DFT results

MEAM (force field) gives tetragonal Co3Ni (I4/mmm, #139) a volume of the unit cell of 176.4 Å³ and a number of formula units Z of 4. r2SCAN meta-GGA predicts that tetragonal LuScCu2O2Se2 (P4mm, #99) has a volume of the unit cell of 122.2 Å³ and a number of formula units Z of 1. DFT (PBEsol) gives cristobalite-type boron phosphate (I-4, #82) a volume of the unit cell (12 atoms) of 128.3 Å³. DFT (PBEsol) gives rhombohedral Zn5Se2Te3 (R3m, #160) a volume of the unit cell (hexagonal axes) of 771.0 Å³, a number of formula units Z of 3 and a volume per atom of 25.70 Å³. DFT (PBE) predicts that scheelite-type zirconium silicate has a volume of the unit cell of 241.7 Å³ and a number of formula units Z of 4. r2SCAN meta-GGA predicts that tetragonal LiCoAl5 (P4/mmm, #123) has a volume of the unit cell of 106.2 Å³ and a number of atoms in the cell of 7. DFT (PBEsol) predicts that cubic Mg3CdSe4 (P-43m, #215) has a volume of the unit cell of 213.1 Å³ and a number of formula units Z of 1. HSEsol gives Sr2ZnWO6 (C2/m) a volume of the unit cell of 243.2 Å³ and a number of atoms in the cell of 20.